rhombohedral SnV3Br8 (space group R-3m) was studied in r²SCAN+U+rVV10, where its electric field gradient V_zz at Sn equals 2.53 ×10²¹ V/m², its (V_xx − V_yy)/V_zz at the Sn site equals 0.00, its electric field gradient V_zz at V equals 0.83 ×10²¹ V/m², its (V_xx − V_yy)/V_zz at the V site equals 0.56, its V NQCC (absolute value) equals 1.05 MHz and its highest V NQR frequency equals 0.217 MHz. Within r²SCAN+U+rVV10, monoclinic CsKFe2I8 (space group C2/m) is found to have an electric field gradient V_zz at Cs of -5.78 ×10²¹ V/m², a (V_xx − V_yy)/V_zz at the Cs site of 0.04, a Cs NQCC (absolute value) of 0.479 MHz, a highest Cs NQR frequency of 0.103 MHz, an electric field gradient V_zz at K of 1.69 ×10²¹ V/m² and a (V_xx − V_yy)/V_zz at the K site of 0.75. In2Se5 (space group I4/m) was studied in r²SCAN+rVV10, where its electric field gradient V_zz at In equals -5.69 ×10²¹ V/m², its (V_xx − V_yy)/V_zz at the In site equals 0.00, its In NQCC (absolute value) equals 106 MHz and its highest In NQR frequency equals 17.7 MHz. Within DFT-r2SCAN, cubic MgNi4Cu (space group F-43m) is found to have an electric field gradient V_zz at Mg of 0.00 ×10²¹ V/m², an electric field gradient V_zz at Ni of 0.24 ×10²¹ V/m², a (V_xx − V_yy)/V_zz at the Ni site of 0.00, a Ni NQCC (absolute value) of 0.938 MHz, a highest Ni NQR frequency of 0.469 MHz and an electric field gradient V_zz at Cu of 0.00 ×10²¹ V/m². tetragonal Pd6CuGa2 (space group P42/mnm) was studied in DFT-r2SCAN, where its electric field gradient V_zz at Cu equals 1.25 ×10²¹ V/m², its (V_xx − V_yy)/V_zz at the Cu site equals 0.47, its Cu NQCC (absolute value) equals 6.66 MHz, its highest Cu NQR frequency equals 3.45 MHz, its electric field gradient V_zz at Ga equals -1.65 ×10²¹ V/m² and its (V_xx − V_yy)/V_zz at the Ga site equals 0.27. Within DFT-r2SCAN, tetragonal Cm2Ti2O5S2 (space group I4/mmm) is found to have an electric field gradient V_zz at Ti of 2.67 ×10²¹ V/m², a (V_xx − V_yy)/V_zz at the Ti site of 0.00, a Ti NQCC (absolute value) of 16.0 MHz, a highest Ti NQR frequency of 3.42 MHz, an electric field gradient V_zz at S of 1.22 ×10²¹ V/m² and a (V_xx − V_yy)/V_zz at the S site of 0.01. Within DFT-r2SCAN, monoclinic Ga4SnS7 (space group Pc) is found to have an electric field gradient V_zz at Sn of -15.0 ×10²¹ V/m² and a (V_xx − V_yy)/V_zz at the Sn site of 0.52. Within DFT-r2SCAN, tetragonal Pt6CdSn (space group P4/mmm) is found to have an electric field gradient V_zz at Cd of -0.28 ×10²¹ V/m² and a (V_xx − V_yy)/V_zz at the Cd site of 0.00. Within r²SCAN+U+rVV10, triclinic RbCaFe2I8 (space group P1) is found to have an electric field gradient V_zz at Rb of 0.41 ×10²¹ V/m², a (V_xx − V_yy)/V_zz at the Rb site of 0.74, a Rb NQCC (absolute value) of 1.33 MHz, a highest Rb NQR frequency of 0.724 MHz, an electric field gradient V_zz at Ca of -0.21 ×10²¹ V/m² and a (V_xx − V_yy)/V_zz at the Ca site of 0.68. Ba5Au2N2 (space group C2/m) was studied in r²SCAN+rVV10, where its electric field gradient V_zz at N equals 0.75 ×10²¹ V/m², its (V_xx − V_yy)/V_zz at the N site equals 0.76, its N NQCC (absolute value) equals 0.373 MHz and its highest N NQR frequency equals 0.351 MHz. Within r²SCAN+rVV10, triclinic C18H19NO (space group P-1) is found to have an electric field gradient V_zz at O of 20.2 ×10²¹ V/m², a (V_xx − V_yy)/V_zz at the O site of 0.66, an O NQCC (absolute value) of 12.5 MHz, a highest O NQR frequency of 3.51 MHz, an electric field gradient V_zz at N of -10.3 ×10²¹ V/m² and a (V_xx − V_yy)/V_zz at the N site of 0.77. MgCoGe (space group P4/nmm) was studied in DFT-r2SCAN, where its electric field gradient V_zz at Mg equals -1.01 ×10²¹ V/m², its (V_xx − V_yy)/V_zz at the Mg site equals 0.00, its Mg NQCC (absolute value) equals 4.85 MHz, its highest Mg NQR frequency equals 1.46 MHz, its electric field gradient V_zz at Co equals -2.32 ×10²¹ V/m² and its (V_xx − V_yy)/V_zz at the Co site equals 0.00. orthorhombic LaCm3O4Cl4 (space group Amm2) was studied in DFT-r2SCAN, where its electric field gradient V_zz at La equals 3.12 ×10²¹ V/m², its (V_xx − V_yy)/V_zz at the La site equals 0.09, its La NQCC (absolute value) equals 15.5 MHz and its highest La NQR frequency equals 3.32 MHz. Within r²SCAN+rVV10, orthorhombic Ca2InBr5 (space group Cmcm) is found to have an electric field gradient V_zz at Ca of 0.86 ×10²¹ V/m², a (V_xx − V_yy)/V_zz at the Ca site of 0.41, a Ca NQCC (absolute value) of 0.848 MHz, a highest Ca NQR frequency of 0.179 MHz, an electric field gradient V_zz at In of 3.95 ×10²¹ V/m² and a (V_xx − V_yy)/V_zz at the In site of 0.51. cubic AgMn2Se4 (space group Fd-3m) was studied in DFT-r2SCAN, where its electric field gradient V_zz at Ag equals 0.00 ×10²¹ V/m², its electric field gradient V_zz at Mn equals -0.96 ×10²¹ V/m², its (V_xx − V_yy)/V_zz at the Mn site equals 0.00, its Mn NQCC (absolute value) equals 7.64 MHz, its highest Mn NQR frequency equals 2.29 MHz and its electric field gradient V_zz at Se equals 1.23 ×10²¹ V/m². hexagonal Ti2GeN (space group P63/mmc) was studied in DFT-r2SCAN, where its electric field gradient V_zz at Ti equals 0.39 ×10²¹ V/m², its (V_xx − V_yy)/V_zz at the Ti site equals 0.00, its Ti NQCC (absolute value) equals 2.36 MHz, its highest Ti NQR frequency equals 0.505 MHz, its electric field gradient V_zz at Ge equals -19.4 ×10²¹ V/m² and its (V_xx − V_yy)/V_zz at the Ge site equals 0.00.